DFT results

r2SCAN+rVV10 run on aluminum monoselenide in P-6m2 finished: centroid of the Al-projected phonon DOS = 291 cm^-1, centroid of the Se-projected phonon DOS = 144 cm^-1
r2SCAN+rVV10 run on BaCrCuTe3 in P2_1/m finished: centroid of the Ba-projected phonon DOS = 82 cm^-1, centroid of the Cu-projected phonon DOS = 113 cm^-1, centroid of the Cr-projected phonon DOS = 192 cm^-1, centroid of the Te-projected phonon DOS = 105 cm^-1
r2SCAN+U run on F6FeSn in P-1 finished: centroid of the Fe-projected phonon DOS = 215 cm^-1, centroid of the Sn-projected phonon DOS = 219 cm^-1, centroid of the F-projected phonon DOS = 295 cm^-1
r2SCAN run on O6PdSe2Sr in C2/c finished: centroid of the Sr-projected phonon DOS = 122 cm^-1, centroid of the Pd-projected phonon DOS = 189 cm^-1, centroid of the Se-projected phonon DOS = 247 cm^-1, centroid of the O-projected phonon DOS = 432 cm^-1
r2SCAN run on copper(III) oxide in Cmmm finished: mean phonon frequency = 362 cm^-1, ΘD from the first moment of the phonon DOS = 695 K, largest phonon band gap = 0 cm^-1, zero-point vibrational energy = 67.4 meV per atom, gravimetric heat capacity at constant volume (298 K) = 0.542 J g⁻¹ K⁻¹
r2SCAN run on BaH3NaPd in P6_3/mmc finished: centroid of the Na-projected phonon DOS = 156 cm^-1, centroid of the Ba-projected phonon DOS = 81 cm^-1, centroid of the Pd-projected phonon DOS = 81 cm^-1, centroid of the H-projected phonon DOS = 773 cm^-1
r2SCAN run on Ag3Er3Ga8 in Immm finished: centroid of the Er-projected phonon DOS = 89 cm^-1, centroid of the Ag-projected phonon DOS = 106 cm^-1, centroid of the Ga-projected phonon DOS = 151 cm^-1
r2SCAN+rVV10 run on Rb3KS2 in P-4m2 finished: centroid of the Rb-projected phonon DOS = 76 cm^-1, centroid of the K-projected phonon DOS = 103 cm^-1, centroid of the S-projected phonon DOS = 154 cm^-1
r2SCAN run on K2Na(NH2)3 in P42/m finished: centroid of the K-projected phonon DOS = 111 cm^-1, centroid of the Na-projected phonon DOS = 198 cm^-1, centroid of the N-projected phonon DOS = 368 cm^-1, centroid of the H-projected phonon DOS = 1520 cm^-1
r2SCAN run on CaTa2O6 in C2/m finished: centroid of the Ca-projected phonon DOS = 200 cm^-1, centroid of the Ta-projected phonon DOS = 188 cm^-1, centroid of the O-projected phonon DOS = 459 cm^-1
r2SCAN run on BiSc3S6 in P21/m finished: centroid of the Bi-projected phonon DOS = 67 cm^-1, centroid of the Sc-projected phonon DOS = 198 cm^-1, centroid of the S-projected phonon DOS = 232 cm^-1
r2SCAN+U run on F6FeIn in R-3 finished: centroid of the Fe-projected phonon DOS = 283 cm^-1, centroid of the In-projected phonon DOS = 181 cm^-1, centroid of the F-projected phonon DOS = 295 cm^-1
r2SCAN run on ClLi4N in R-3m finished: centroid of the Li-projected phonon DOS = 381 cm^-1, centroid of the N-projected phonon DOS = 406 cm^-1, centroid of the Cl-projected phonon DOS = 146 cm^-1
r2SCAN+rVV10 run on Al2MgSe4 in R-3m finished: centroid of the Mg-projected phonon DOS = 236 cm^-1, centroid of the Al-projected phonon DOS = 302 cm^-1, centroid of the Se-projected phonon DOS = 146 cm^-1
r2SCAN run on tantalum pentoxide in Cm finished: centroid of the Ta-projected phonon DOS = 181 cm^-1, centroid of the O-projected phonon DOS = 476 cm^-1
r2SCAN run on InMgY in P-62m finished: centroid of the Y-projected phonon DOS = 118 cm^-1, centroid of the Mg-projected phonon DOS = 213 cm^-1, centroid of the In-projected phonon DOS = 108 cm^-1
r2SCAN+U run on NiO10Ta2Te2 in P-1 finished: centroid of the Ni-projected phonon DOS = 198 cm^-1, centroid of the Ta-projected phonon DOS = 181 cm^-1, centroid of the Te-projected phonon DOS = 182 cm^-1, centroid of the O-projected phonon DOS = 451 cm^-1
r2SCAN run on Au2Si2Sr in I4/mmm finished: centroid of the Sr-projected phonon DOS = 124 cm^-1, centroid of the Au-projected phonon DOS = 65 cm^-1, centroid of the Si-projected phonon DOS = 255 cm^-1
r2SCAN run on Al3Ge2O14SbSr3 in P321 finished: centroid of the Sr-projected phonon DOS = 134 cm^-1, centroid of the Al-projected phonon DOS = 459 cm^-1, centroid of the Ge-projected phonon DOS = 304 cm^-1, centroid of the Sb-projected phonon DOS = 245 cm^-1, centroid of the O-projected phonon DOS = 469 cm^-1
r2SCAN run on RbSbF6 in R-3 finished: centroid of the Rb-projected phonon DOS = 72 cm^-1, centroid of the Sb-projected phonon DOS = 243 cm^-1, centroid of the F-projected phonon DOS = 310 cm^-1
r2SCAN run on orthorhombic zirconium(IV) nitride finished: centroid of the Zr-projected phonon DOS = 205 cm^-1, centroid of the N-projected phonon DOS = 494 cm^-1
r2SCAN run on Ba5Bi2O10 in Cc finished: centroid of the Ba-projected phonon DOS = 95 cm^-1, centroid of the Bi-projected phonon DOS = 154 cm^-1, centroid of the O-projected phonon DOS = 335 cm^-1
r2SCAN+rVV10 run on Ag3CuIn4Te8 in P-4 finished: centroid of the Ag-projected phonon DOS = 81 cm^-1, centroid of the Cu-projected phonon DOS = 116 cm^-1, centroid of the In-projected phonon DOS = 114 cm^-1, centroid of the Te-projected phonon DOS = 110 cm^-1
r2SCAN run on RbVO2(IO3)2 in P-1 finished: centroid of the Rb-projected phonon DOS = 71 cm^-1, centroid of the V-projected phonon DOS = 375 cm^-1, centroid of the I-projected phonon DOS = 190 cm^-1, centroid of the O-projected phonon DOS = 419 cm^-1